Simulation summary

* alpha-Mn2O4Si: r2SCAN+U net magnetic moment 0.00 μB per formula unit
* Cl3Cs2CuI3Mn (Fmm2): TM (remark: another spin order may be lower) net magnetic moment 4.0 μB per formula unit